{"compound": "sodium lithium tin fluoride NaLiSnF₆", "space_group": "#163", "method": "DFT (r2SCAN)", "conventional cell volume [Å³]": 231.8, "number of formula units Z": 2}
{"compound": "intermetallic IrIn₅", "space_group": "#140", "method": "r2SCAN+rVV10", "conventional cell volume (24 atoms) [Å³]": 533.8}
{"compound": "NaZrAsO₅", "space_group": "#15", "method": "r2SCAN+rVV10", "conventional cell volume [Å³]": 427.1, "number of atoms in the cell": 32}
{"compound": "intermetallic YScPd₂", "space_group": "#71", "method": "HSE12s", "conventional cell volume [Å³]": 158.8, "number of atoms in the cell": 8}
{"compound": "La4PTe3", "space_group": "Cmmm", "method": "hybrid DFT (HSE06)", "conventional cell volume (16 atoms) [Å³]": 515.2}
{"compound": "Ti16Ga7C8Br", "space_group": "P-6m2", "method": "DFT (r2SCAN)", "conventional cell volume (32 atoms) [Å³]": 438.4}
{"compound": "yttrium gallium carbide YGaC", "space_group": "#63", "method": "vdW-DF-cx", "conventional cell volume [Å³]": 188.4, "number of atoms in the cell": 12}
{"compound": "hafnium zirconium oxide Hf₃ZrO₈", "space_group": "#25", "method": "MACE-MPA-0 (machine-learned potential)", "conventional cell volume (12 atoms) [Å³]": 136.8, "volume per atom [Å³]": 11.40}
{"compound": "barium ruthenium oxide Ba₈Ru₇O₂₄", "space_group": "#156", "method": "DFT (r2SCAN)", "conventional cell volume [Å³]": 532.4, "number of formula units Z": 1, "volume per atom [Å³]": 13.65}
{"compound": "Cr5C4", "space_group": "I4/m", "method": "DFT (r2SCAN)", "conventional cell volume [Å³]": 173.7, "number of formula units Z": 2}
{"compound": "intermetallic YMgAl", "space_group": "#189", "method": "DFT (r2SCAN)", "conventional cell volume [Å³]": 213.6, "number of formula units Z": 3}
{"compound": "intermetallic HfPt₇", "space_group": "#139", "method": "GFN1-xTB (tight binding)", "conventional cell volume [Å³]": 291.7, "number of atoms in the cell": 16, "volume per atom [Å³]": 18.23}
{"compound": "intermetallic LiAg₃", "space_group": "#65", "method": "DFT (LDA)", "conventional cell volume (8 atoms) [Å³]": 123.9, "volume per atom [Å³]": 15.49}
{"compound": "sodium thallium magnesium fluoride NaTlMg₂F₆", "space_group": "#123", "method": "DFT (r2SCAN)", "conventional cell volume [Å³]": 126.6, "number of formula units Z": 1, "volume per atom [Å³]": 12.66}
{"compound": "thulium ruthenium antimonide TmRu₂Sb", "space_group": "#225", "method": "DFT (r2SCAN)", "conventional cell volume [Å³]": 273.0, "number of atoms in the cell": 16}
{"compound": "hafnium niobium carbide HfNbC₂", "space_group": "#123", "method": "DFT (PBEsol)", "conventional cell volume [Å³]": 46.33, "number of formula units Z": 1}
{"compound": "BiLiOS", "space_group": "P4/nmm", "method": "vdW-DF-cx", "conventional cell volume [Å³]": 133.3, "number of formula units Z": 2}
{"compound": "indium vanadium fluoride In₂VF₄", "space_group": "#139", "method": "r2SCAN+U", "conventional cell volume [Å³]": 236.5, "number of atoms in the cell": 14, "volume per atom [Å³]": 16.89}
{"compound": "tungsten molybdenum oxide W₃MoO₁₂", "space_group": "#99", "method": "DFT (PBEsol)", "conventional cell volume [Å³]": 222.5, "number of formula units Z": 1, "volume per atom [Å³]": 13.91}
{"compound": "magnesium zinc sulfide MgZnS₂", "space_group": "#166", "method": "DFT (PBEsol)", "conventional cell volume (hexagonal axes) [Å³]": 270.8, "number of atoms in the cell": 12}
{"compound": "cesium rubidium oxide Cs₃RbO₄", "space_group": "#5", "method": "DFT (PBEsol)", "conventional cell volume [Å³]": 389.0, "number of atoms in the cell": 16}
{"compound": "AlBN₂", "space_group": "#160", "method": "r2SCAN+SOC", "conventional cell volume (hexagonal axes, 12 atoms) [Å³]": 98.38, "volume per atom [Å³]": 8.198}
{"compound": "GaSiO3", "space_group": "P-31m", "method": "MACE-MPA-0 (machine-learned potential)", "conventional cell volume (Z = 2) [Å³]": 120.0}
{"compound": "CdGa2Sb2", "space_group": "Cmmm", "method": "r2SCAN+D3(BJ)", "conventional cell volume (10 atoms) [Å³]": 238.5}